Simulation summary

With r2SCAN meta-GGA, we obtain for RuUS₃ (space group Pnma) a m_e* (DOS) of 6.5 m_e, a N_c at room temperature of 4.2e+20 cm^-3, a separation between the lowest conduction band and the next one of the same spin of 0.00 eV, a m_h* of 3.5 m_e, a density of states effective mass of holes of 3.4 m_e and an effective density of states for holes at room temperature of 1.6e+20 cm^-3.

With r²SCAN+rVV10, we obtain for ThTlSe₂Cl (space group P2₁/m) a m_e* (DOS) of 2.8 m_e, a N_c at room temperature of 1.2e+20 cm^-3, an energy separation to the next conduction band of 0.16 eV, a m_h* of 0.77 m_e, a density of states effective mass of holes of 1.5 m_e and an effective density of states for holes at room temperature of 4.4e+19 cm^-3.

Calculations on Cd₂OS (space group Cmc2₁) with r2SCAN meta-GGA yield a m_e* (DOS) of 0.12 m_e, a N_c at room temperature of 1.1e+18 cm^-3, an energy separation to the next conduction band of 2.01 eV, a m_h* of 0.77 m_e, a density of states effective mass of holes of 2.8 m_e and an effective density of states for holes at room temperature of 1.1e+20 cm^-3.

With r²SCAN+rVV10, we obtain for C₁₄H₁₂AgN₃O₅ (space group P1̄) a m_e* (DOS) of 8.1 m_e, a N_c at room temperature of 5.8e+20 cm^-3, an energy separation to the next conduction band of 0.27 eV, a m_h* of 35 m_e, a density of states effective mass of holes of 15 m_e and an effective density of states for holes at room temperature of 1.5e+21 cm^-3.

With r²SCAN+U, we obtain for CrSrF₆ (space group C2/m) a m_e* (DOS) of 6.7 m_e, a N_c at room temperature of 4.4e+20 cm^-3, a separation between the lowest conduction band and the next one of the same spin of 2.54 eV, an energy separation to the opposite-spin conduction band minimum of 1.52 eV, a m_h* of 5.4 m_e and a density of states effective mass of holes of 3.6 m_e.

Calculations on Co₃CuTl₂F₁₂ (space group P1) with r²SCAN+U yield a m_e* (DOS) of 18 m_e, a N_c at room temperature of 1.9e+21 cm^-3, a separation between the lowest conduction band and the next one of the same spin of 0.05 eV, a m_h* of 4.3 m_e, a density of states effective mass of holes of 7.3 m_e and an effective density of states for holes at room temperature of 5e+20 cm^-3.

Calculations on Li₂NaCs₂I₅ (space group C2/m) with r²SCAN+rVV10 yield a m_e* (DOS) of 0.34 m_e, a N_c at room temperature of 5.1e+18 cm^-3, an energy separation to the next conduction band of 0.60 eV, a m_h* of 1.5 m_e, a density of states effective mass of holes of 1.8 m_e and an effective density of states for holes at room temperature of 6e+19 cm^-3.

Calculations on Na₂Rb₃Cl₃F₂ (space group I4/mmm) with r²SCAN+rVV10 yield a m_e* (DOS) of 0.47 m_e, a N_c at room temperature of 8e+18 cm^-3, an energy separation to the next conduction band of 1.00 eV, a m_h* of 2.7 m_e, a density of states effective mass of holes of 6.3 m_e and an effective density of states for holes at room temperature of 4e+20 cm^-3.